Calculated properties

* tetragonal Hf2CN (space group I41/amd, tetragonal): PBEsol phonon-limited basal-plane resistivity at 300 K 9.541 uOhm cm, phonon contribution to the c-axis resistivity at 300 K 15.15 uOhm cm, electron-phonon coupling constant λ 0.379, electron mean free path at 300 K 11.17 nm
* tetragonal InPt5Si (space group P4/mmm, tetragonal): PBEsol phonon-limited basal-plane resistivity at 300 K 16.14 uOhm cm, phonon contribution to the c-axis resistivity at 300 K 19.79 uOhm cm, electron-phonon coupling constant λ 0.298, electron mean free path at 300 K 9.547 nm
* hexagonal TaB2: r2SCAN (remark: doubtful: two programs disagree under PBEsol) phonon-limited basal-plane resistivity at 300 K 11.97 uOhm cm, phonon contribution to the c-axis resistivity at 300 K 11.72 uOhm cm, electron-phonon coupling constant λ 1.118; vs experimental value: resistivity = 33 μΩ cm (298 K)
* Hf4InAl (space group P-6m2): r2SCAN phonon-limited basal-plane resistivity at 300 K 85.00 uOhm cm, phonon contribution to the c-axis resistivity at 300 K 37.56 uOhm cm, electron-phonon coupling constant λ 0.662, electron mean free path at 300 K 2.377 nm